* HgGaSbTe (#160): r2SCAN+SOC (remark: The undoped crystal's own electrons and holes change the coefficient by 10 μV/K or more up to 10¹⁸ per cm³ at 300 K, up to 10¹⁹ at 600 K and up to 10²⁰ at 900 K, and the second set's often at heavier doping and lower temperature too. Those values, of which some even have their sign reversed, hang on the gap, and on giving electrons and holes the same relaxation time. r2SCAN can close a real gap. HSE06 gives these bands a gap of 0.01 eV) undoped conductivity over relaxation time (a, 300 K) 0.54 ×10¹⁸ per Ω m s, undoped conductivity over relaxation time (a, 600 K) 1.7 ×10¹⁸ per Ω m s, undoped conductivity over relaxation time (a, 900 K) 3.7 ×10¹⁸ per Ω m s, undoped conductivity over relaxation time (c, 300 K) 0.18 ×10¹⁸ per Ω m s, undoped conductivity over relaxation time (c, 600 K) 0.57 ×10¹⁸ per Ω m s, undoped conductivity over relaxation time (c, 900 K) 1.2 ×10¹⁸ per Ω m s
* Nb3AsN (#63): r2SCAN meta-GGA field gradient Vzz (As) -3.86 ×10²¹ V/m², field gradient's asymmetry (As) 0.51, quadrupole coupling size (As) 29.0 MHz, highest NQR line (As) 15.1 MHz, field gradient Vzz (N) -1.92 ×10²¹ V/m², field gradient's asymmetry (N) 0.04
* downeyite (SeO2): r2SCAN+rVV10 (remark: without LO-TO splitting) highest zone-center phonon frequency 938 cm⁻¹
* Gd3Si5 on Si(110), with segregated Ca: r2SCAN meta-GGA interface energy 0.47 J/m²